TiSe in P-6m2 / PET-OMat-S (machine-learned potential) / conventional cell volume (2 atoms): 34.55 Å³
trigonal hafnium ruthenium nitride (HfRuN) in P3m1 / MACE-MPA-0 (machine-learned potential) / cell volume V (3 atoms): 39.82 Å³
Ta2IrAl3 in P63/mmc / MACE-MPA-0 (machine-learned potential) / cell volume: 187.3 Å³ / number of atoms in the cell: 12 / volume per atom: 15.61 Å³
orthorhombic IOF3 (iodosyl trifluoride) in P212121 / HSE06+D3 / cell volume: 317.4 Å³ / number of formula units Z: 4 / volume per atom: 15.87 Å³
trigonal Sn3C2Si3 in P3m1 / HSE06 / cell volume (8 atoms): 145.6 Å³
orthorhombic intermetallic Y3Rh in Pnma / r2SCAN / cell volume V: 436.4 Å³ / number of atoms in the cell: 16 / volume per atom: 27.27 Å³
orthorhombic gadolinium silver germanide (Gd2AgGe3) in Fmmm / PBE+U / unit-cell volume (48 atoms): 1054 Å³ / volume per atom: 21.96 Å³
cubic intermetallic LiPdAl2 in Fm-3m / LDA / unit cell volume: 216.1 Å³ / number of formula units Z: 4
orthorhombic In4GaP3As2 in Imm2 / r2SCAN / conventional cell volume: 511.3 Å³ / number of atoms in the cell: 20
trigonal cesium lead arsenide (CsPbAs) in P3m1 / r²SCAN+rVV10 / cell volume (3 atoms): 111.3 Å³ / volume per atom: 37.10 Å³
cubic zinc beryllium telluride (ZnBe3Te4) in P-43m / r2SCAN / cell volume V: 192.8 Å³ / number of atoms in the cell: 8 / volume per atom: 24.10 Å³
hexagonal TiC (titanium carbide) in P-6m2 / PBEsol / cell volume V (Z = 1): 21.01 Å³
tetragonal NaCaGaNF in P4/nmm / r2SCAN / volume of the unit cell: 147.2 Å³ / number of formula units Z: 2
HfW2CrN2 in P4mm / SevenNet-0 (machine-learned potential) / conventional cell volume (Z = 1): 70.46 Å³ / volume per atom: 11.74 Å³
HfS3 in P21/m / rev-vdW-DF2 / volume of the unit cell (Z = 2): 161.8 Å³
monoclinic Cs2UO2I4 in C2/m / MACE-MPA-0 (machine-learned potential) / unit cell volume (Z = 2): 778.1 Å³